r²SCAN run on ordered Ti3Sn0.5Ge0.5N (Amm2, #38), 1 + 1 superlattice finished: density of states within about 0.4 eV of the Fermi energy = 0.588 states/eV per atom
r²SCAN-L run on WGe2 (Pnma) finished: density of states within about 0.4 eV of the Fermi energy = 0.135 states/eV per atom
r²SCAN+SOC run on Zr5C4N (Immm, #71) finished: density of states within about 0.4 eV of the Fermi energy = 0.157 states/eV per atom
r²SCAN run on ordered YAuSi0.25Ge0.75 (Cm, #8), +1.2% biaxial strain in the (010) plane finished: density of states within about 0.4 eV of the Fermi energy = 0.383 states/eV per atom, strain energy per atom = 2.663 meV/atom, average of the two in-plane principal stresses (tension taken as positive) = 1.715 GPa